We ran DFT (r2SCAN) on LaTaO3(TeO3) (Pna21) and found that its ΔH_f is -2.70 eV/atom.
We ran DFT (r2SCAN) on gadolinium terbium copper oxide (GdTbCu2O4) (P-3m1) and found that its ΔH_f is -2.54 eV/atom.
We ran SevenNet-l3i5 (machine-learned potential) on TiZrNi2 (Amm2) and found that its ΔH_f is -0.43 eV/atom.
Measurements on GeS2 (phase not stated) find a formation enthalpy of -125.4 kJ/mol (298 K). We ran r²SCAN+rVV10 on 1T-germanium disulfide (P-3m1) and found that its ΔH_f is -0.29 eV/atom.
When ordered MnI0.5Br1.5 (P-3m1) is calculated with r²SCAN+U+rVV10, the ΔH_f is -1.15 eV/atom.
When dysprosium zirconium nitride (DyZr3N2) (P21/c) is calculated with DFT (r2SCAN), the ΔH_f is -1.31 eV/atom.
When TiO2 (rutile, P42/mnm) is measured, the formation enthalpy is -944.6 kJ/mol (298 K). We ran r²SCAN+rVV10 on titanium dioxide-II and found that its ΔH_f is -3.38 eV/atom.
When In2BNP2 (Cm) is calculated with RPA@r²SCAN, the ΔH_f is -0.13 eV/atom.
We ran hybrid DFT (HSE06) on indium thallium fluoride (InTlF6) (P-3) and found that its ΔH_f is -2.26 eV/atom.
When strontium mercury tin sulfide (SrHgSnS4) (Ama2) is calculated with r²SCAN+rVV10, the ΔH_f is -1.01 eV/atom.
When silver cadmium gallium selenide (AgCd2GaSe4) (Cm) is calculated with r²SCAN+D4 (remark: doubtful: it includes the strain energy of another functional's geometry), the ΔH_f is -0.58 eV/atom.
We ran MACE-MPA-0 (machine-learned potential) on ZnGa2GeO6 (P-6m2) and found that its ΔH_f is -1.63 eV/atom.
When CdHg6SeTeS5 (Cm) is calculated with hybrid DFT (HSE06), the ΔH_f is -0.32 eV/atom.
When copper magnesium aluminum sulfide (CuMg2AlS4) (Pmn21) is calculated with DFT (r2SCAN), the ΔH_f is -1.30 eV/atom.
We ran DFT (PBEsol) on double perovskite Sr2CaWO6 (P21/c) and found that its ΔH_f is -2.89 eV/atom.
We ran r²SCAN+U on Ca8La8Fe8Sn7SiO48 (P1) and found that its ΔH_f is -2.72 eV/atom.